First-principles data

Q: What does r2SCAN give for AlGa4Co (I4/mcm)?
A: The highest phonon energy is 53 meV.

Task: estimate the PBEsol result for SnHg2PbS4 (Pmmm).
Answer: density of states within about 0.2 eV of the Fermi level 0.213 states/eV per atom

Q: What does r2SCAN give for Ca3LaZn8 (R3m)?
A: The interband ε2 (0.5 eV) is 99, the interband ε2 (0.75 eV) is 60, the interband ε2 (1 eV) is 48, the interband ε2 (1.25 eV) is 46, the interband ε2 (1.5 eV) is 32 and the interband ε2 (2 eV) is 12.

Task: estimate the r2SCAN result for GaCdLi3 (P21/m).
Answer: electrons per atom (filled shells, Cd 4d) 10, band centre from the Fermi level (filled shells, Cd 4d) -9.14 eV, electrons per atom (filled shells, Ga 4s) 1.3, band centre from the Fermi level (filled shells, Ga 4s) -6.18 eV, electrons per atom (filled shells, Ga 4p) 3.0 and band centre from the Fermi level (filled shells, Ga 4p) -2.22 eV

Q: What does DD-RSH-CAM give for BaSr3O8 (Pmm2)?
A: The onset of strong absorption (10 per μm) is 7.587 eV, the reflectance at 589 nm is 5.276 %, the refractive index at 589 nm is 1.596, the extinction coefficient at 589 nm is 0.000, the refractive index at 193 nm is 1.734 and the extinction coefficient at 193 nm is 0.000.

Q: What does HSE06 give for Be23Si5N22 (Pm)?
A: The computed band gap is 4.01 eV.

Q: What does SevenNet-0 (machine-learned potential) give for SnIn2ZnSr (I4mm)?
A: The volume is 27.5 Å³ per atom.

Task: estimate the r2SCAN result for AgPt6Hf (P4/mmm).
Answer: volume 15.9 Å³ per atom

Q: What does r2SCAN give for GaAu2BaGe (P4/nmm)?
A: The mean Bader basin volume (Ba) is 25.2 Å³, the mean Bader basin volume (Au) is 25.8 Å³, the mean Bader basin volume (Ga) is 17.3 Å³ and the mean Bader basin volume (Ge) is 19.4 Å³.

Q: What does r2SCAN shifted to the HSE06 gap give for CaLaCuGaO5 (Cm)?
A: The onset of direct absorption at 1 per μm is 3.65 eV, the computed onset above band gap is 0.53 eV, the onset of direct absorption at 10 per μm is 3.74 eV, the direct absorption at 589 nm is 0.00 per μm and the efficiency of an ideal solar cell 0.5 μm thick by direct absorption is 0.6 %.

Q: What does r2SCAN give for RuCaSr2O6 (I4/m) (remark: has imaginary modes; without LO-TO splitting)?
A: The highest zone-center phonon is 752 cm⁻¹.

Task: estimate the PBEsol result for zinc-blende ZnSe (F-43m).
Answer: highest phonon at Γ with LO-TO splitting 246 cm⁻¹ and LO phonon at Γ 246 cm⁻¹
When it is measured, the zone-centre LO phonon is 252 cm⁻¹ (cubic, bulk).

Q: What does r2SCAN give for Ga3NiY2 (Pmm2)?
A: The bulk modulus is 87 GPa.

Q: What does r2SCAN give for Mg5CuO6 (C2/m)?
A: The vibrational free energy (50 K) is 70 meV/atom, the vibrational free energy (100 K) is 70 meV/atom, the vibrational free energy (200 K) is 64 meV/atom, the vibrational free energy (298 K) is 52 meV/atom, the vibrational free energy (600 K) is -20 meV/atom and the vibrational free energy (1000 K) is -172 meV/atom.

Q: What does r2SCAN shifted to the HSE06 gap give for VUNaO6 (P21/c)?
A: The onset of direct absorption at 1 per μm is 3.89 eV, the computed onset above band gap is 0.04 eV, the onset of direct absorption at 10 per μm is 4.22 eV, the direct absorption at 589 nm is 0.00 per μm and the efficiency of an ideal solar cell 0.5 μm thick by direct absorption is 0.1 %.

Q: What does r2SCAN+rVV10 give for NbK3Te4 (I-43m)?
A: The density is 3.96 g/cm³, the energy above competing phases is 20 meV/atom and the cohesive energy is 3.38 eV/atom.